First-principles data

crystal & theory & remark & result & observed \\
\hline
hexagonal GaN(112̄0)/orthorhombic La₃TaO₇(100) & r²SCAN+rVV10 with HSE06 band edges & - & valence offset (film less substrate) 0.46 eV; conduction offset (film less substrate) -1.27 eV & - \\
pyrochlore La₂Zr₂O₇(110)/orthorhombic CaZrO₃(100) & r²SCAN+rVV10 with HSE06 band edges & - & valence offset (film less substrate) 0.600 eV; conduction offset (film less substrate) 0.514 eV & - \\
orthorhombic Gd₃GaO₆(110)/trigonal CaMg₂Sb₂(101̄1) & r²SCAN+rVV10 with HSE06 band edges & 4f levels left out & valence offset (film less substrate) -3.55 eV; conduction offset (film less substrate) 0.60 eV & - \\
P-3c1 Mg4Nb2O9(0001) on P6322 BaAl2O4(0001) & r²SCAN+rVV10 with HSE06 band edges & - & valence offset (film less substrate) -0.185 eV; conduction offset (film less substrate) -0.574 eV & - \\
cubic IrP₃(110)/half-Heusler YNiSb(110) & r²SCAN+rVV10 with HSE06 band edges & - & valence offset (film less substrate) 0.45 eV; conduction offset (film less substrate) 0.75 eV & - \\
tetragonal CdSnP₂(110)/tetragonal InGaP₂(112) [zincblende (110)], coincidence cell 3 & r²SCAN+rVV10 & not checked against measurements & valence offset (film less substrate) 0.06 eV; conduction offset (film less substrate) -0.49 eV & - \\
tetragonal MgSiAs₂(110)/rhombohedral RbLuSe₂(101̄1) & r²SCAN+rVV10 with HSE06 band edges & - & valence offset (film less substrate) 0.474 eV; conduction offset (film less substrate) -0.424 eV & - \\
orthorhombic SrHfO₃(010)/tetragonal AgIn₅Se₈(001) & r²SCAN+rVV10 with HSE06 band edges & - & valence offset (film less substrate) -0.427 eV; conduction offset (film less substrate) 4.13 eV & - \\
scheelite-type SrZnF₄(001)/tetragonal ZnGeP₂(100) & r²SCAN+rVV10 with HSE06 band edges & - & valence offset (film less substrate) -6.48 eV; conduction offset (film less substrate) -0.69 eV & - \\
Fdd2 PtF4(100) on R-3c Al2O3(0001) & r²SCAN+rVV10 with HSE06 band edges & - & valence offset (film less substrate) -1.03 eV; conduction offset (film less substrate) -5.92 eV & - \\
cubic NaCl(110)/rhombohedral KHoS₂(101̄4), coincidence cell 2 & r²SCAN+rVV10 with HSE06 band edges & 4f levels left out & valence offset (film less substrate) -2.44 eV; conduction offset (film less substrate) 1.06 eV & - \\
tetragonal LaOF(100)/monoclinic MgWO₄(110) & r²SCAN+rVV10 with HSE06 band edges & - & valence offset (film less substrate) 1.07 eV; conduction offset (film less substrate) 2.65 eV & - \\
Cc Cu2GeSe3(010) on Pm-3m SrTiO3(110) & r²SCAN+rVV10 with HSE06 band edges & - & valence offset (film less substrate) 2.87 eV; conduction offset (film less substrate) 0.02 eV & - \\
F-43m AlP(110) on R-3 ZnSnF6(01-12), fit 2 & r²SCAN+rVV10 with HSE06 band edges & - & valence offset (film less substrate) 3.99 eV; conduction offset (film less substrate) -0.0709 eV & - \\
tetragonal SrCu₂O₂(100)/cubic Rb₂Se(111) & r²SCAN+rVV10 with HSE06 band edges & - & valence offset (film less substrate) 0.31 eV; conduction offset (film less substrate) 0.77 eV & - \\
rhombohedral LaAlO₃(112̄0)/trigonal SiO₂(101̄0), coincidence cell 2 & r²SCAN+rVV10 with HSE06 band edges & - & valence offset (film less substrate) 1.75 eV; conduction offset (film less substrate) -0.867 eV & the interface of SiO2 with LaAlO3: valence band offset 2.5 eV (LaAlO3's edge is the higher) \\
perovskite YScO₃(110)/trigonal GeO₂(101̄0) & r²SCAN+rVV10 with HSE06 band edges & - & valence offset (film less substrate) 1.77 eV; conduction offset (film less substrate) 2.64 eV & - \\
cubic HfO₂(111)/cubic BP(110) & r²SCAN+rVV10 with HSE06 band edges & - & valence offset (film less substrate) -2.84 eV; conduction offset (film less substrate) 0.65 eV & - \\
cubic GaP(111)B/trigonal Tm₂O₂S(0001) & r²SCAN+rVV10 with HSE06 band edges & 4f levels left out & valence offset (film less substrate) 1.32 eV; conduction offset (film less substrate) -0.60 eV & - \\
hexagonal MoTe₂(0001)/hexagonal BN(0001) & r²SCAN+rVV10 with HSE06 band edges & - & valence offset (film less substrate) 1.86 eV; conduction offset (film less substrate) -2.45 eV & - \\
I-42d ZnGeP2(100) on P-1 HfZrO4(001) [baddeleyite (001)] & r²SCAN+rVV10 with HSE06 band edges & - & valence offset (film less substrate) 3.74 eV; conduction offset (film less substrate) 0.240 eV & - \\
cubic NaCl(100)/rhombohedral NaInS₂(101̄4) & r²SCAN+rVV10 with HSE06 band edges & - & valence offset (film less substrate) -1.95 eV; conduction offset (film less substrate) 1.93 eV & - \\
cubic InSb(110)/tetragonal CdZnTe₂(112) [zincblende (110)], coincidence cell 2 & r²SCAN+rVV10 with dielectric-dependent hybrid r²SCAN band edges & not checked against measurements & valence offset (film less substrate) 0.85 eV; conduction offset (film less substrate) -0.89 eV & - \\
Fm-3m BaSe(100) on I-42d CuGaSe2(110) & r²SCAN+rVV10 with HSE06 band edges & - & valence offset (film less substrate) -0.867 eV; conduction offset (film less substrate) 0.437 eV & - \\
tetragonal MgSiAs₂(001)/cubic Ge(100), coincidence cell 2 & r²SCAN+rVV10 with dielectric-dependent hybrid r²SCAN band edges & this method missed its lab check & valence offset (film less substrate) -1.13 eV; conduction offset (film less substrate) 0.23 eV & - \\
trigonal CaZn₂As₂(101̄1)/tetragonal AlInAs₂(100) [zincblende (110)] & r²SCAN+rVV10 with HSE06 band edges & - & valence offset (film less substrate) 0.58 eV; conduction offset (film less substrate) 0.40 eV & - \\
I41/a NbO2(100) on R-3m CuInO2(01-12) & r²SCAN+rVV10 with HSE06 band edges & - & valence offset (film less substrate) 0.52 eV; conduction offset (film less substrate) 0.35 eV & - \\
cubic CdS(110)/orthorhombic Ba₂PdF₆(100) & r²SCAN+rVV10 with HSE06 band edges & - & valence offset (film less substrate) 1.93 eV; conduction offset (film less substrate) 0.01 eV & - \\
R-3m GeSb2Te4(0001) on Pnma Tl2BeF4(100) & r²SCAN+rVV10 with HSE06 band edges & - & valence offset (film less substrate) 2.39 eV & - \\
wurtz-stannite Cu₂MgSiS₄(010)/tetragonal ZrO₂(101) & r²SCAN+rVV10 with HSE06 band edges & - & valence offset (film less substrate) 3.23 eV; conduction offset (film less substrate) 0.64 eV & - \\
P63mc AlN(11-20) on P42/nmc HfO2(100) & r²SCAN+rVV10 with HSE06 band edges & - & valence offset (film less substrate) 1.35 eV; conduction offset (film less substrate) 0.69 eV & - \\
orthorhombic Rb₂Se₃(110)/rhombohedral MoS₂(0001) & r²SCAN+rVV10 with HSE06 band edges & - & valence offset (film less substrate) 0.58 eV; conduction offset (film less substrate) 0.72 eV & - \\